{"compound": "CaGaSiZn2", "space_group": "I-4m2", "method": "DFT-r2SCAN", "energy above hull [meV/atom]": 89, "cohesive energy [eV/atom]": 2.80, "states at Fermi level [per eV per atom]": 0.21, "unenhanced Sommerfeld coefficient [mJ/(mol K²)]": 2.40, "density [g/cm³]": 4.90}
{"compound": "ScSn", "space_group": "I4_1/amd", "method": "DFT-r2SCAN", "energy above hull [meV/atom]": 0.0, "cohesive energy [eV/atom]": 4.34, "states at Fermi level [per eV per atom]": 0.27, "unenhanced Sommerfeld coefficient [mJ/(mol K²)]": 1.28, "density [g/cm³]": 6.00, "formation energy with spin-orbit coupling [eV/atom]": -0.696}
{"compound": "Tl-2201 (Tl2Ba2CuO6)", "space_group": "I4/mmm", "method": "DFT-r2SCAN", "energy above hull [meV/atom]": 0.0, "cohesive energy [eV/atom]": 4.25, "states at Fermi level [per eV per atom]": 0.06, "unenhanced Sommerfeld coefficient [mJ/(mol K²)]": 1.6, "density [g/cm³]": 7.95, "formation energy with spin-orbit coupling [eV/atom]": -1.585, "experiment": "density 8.06 g/cm³"}
{"compound": "Cu3Ga2Pt3", "space_group": "Pmmm", "method": "DFT-r2SCAN", "energy above hull [meV/atom]": 26, "cohesive energy [eV/atom]": 4.72, "states at Fermi level [per eV per atom]": 0.23, "unenhanced Sommerfeld coefficient [mJ/(mol K²)]": 4.32, "density [g/cm³]": 13.98, "formation energy with spin-orbit coupling [eV/atom]": -0.404}
{"compound": "AgAs4Ni3Sr2", "space_group": "P-4m2", "method": "DFT-r2SCAN", "energy above hull [meV/atom]": 50, "cohesive energy [eV/atom]": 3.84, "states at Fermi level [per eV per atom]": 0.35, "unenhanced Sommerfeld coefficient [mJ/(mol K²)]": 8.4, "density [g/cm³]": 6.89}
{"compound": "Nb3PdTi6", "space_group": "P2_1/m", "method": "DFT-r2SCAN", "energy above hull [meV/atom]": 53, "cohesive energy [eV/atom]": 5.23, "states at Fermi level [per eV per atom]": 1.00, "unenhanced Sommerfeld coefficient [mJ/(mol K²)]": 23.5, "density [g/cm³]": 6.54}
{"compound": "Nb4NiSi", "space_group": "P4/mcc", "method": "DFT-r2SCAN", "energy above hull [meV/atom]": 41, "cohesive energy [eV/atom]": 6.24, "states at Fermi level [per eV per atom]": 0.86, "unenhanced Sommerfeld coefficient [mJ/(mol K²)]": 12.12, "density [g/cm³]": 7.96}
{"compound": "BaNi2Rh", "space_group": "R-3m", "method": "DFT-r2SCAN", "energy above hull [meV/atom]": 45, "cohesive energy [eV/atom]": 4.26, "states at Fermi level [per eV per atom]": 1.43, "unenhanced Sommerfeld coefficient [mJ/(mol K²)]": 13.48, "density [g/cm³]": 7.21}